Computed values

r²SCAN run on Nb₂Ru₃In in P4/mmm, tetragonal finished: unit cell volume (6 atoms) = 96.13 Å³
PET-MAD-S 1.6 (machine-learned potential) run on Ba3SiF2 in Immm finished: unit cell volume (12 atoms) = 340.4 Å³, volume per atom = 28.36 Å³
r2SCAN+rVV10 run on Ba4Cr2US9 in P321 finished: unit cell volume (48 atoms) = 1183 Å³
GGA-PBEsol run on Ba2ZrTaO6 in P4/mmm finished: unit cell volume (Z = 1) = 140.7 Å³
GGA-PBE run on LaGa₂ in P6/mmm, hexagonal finished: unit cell volume = 72.48 Å³, number of formula units Z = 1, volume per atom = 24.16 Å³
r²SCAN run on Cs₃Ag₃P₂ in R3̄m, rhombohedral finished: unit cell volume (hexagonal axes, 24 atoms) = 766.0 Å³
r²SCAN run on TlHBr in Immm, orthorhombic finished: unit cell volume (12 atoms) = 371.3 Å³
GGA-PBEsol run on SbGaNP in Pm, monoclinic finished: unit cell volume = 148.2 Å³, number of atoms in the cell = 8, volume per atom = 18.52 Å³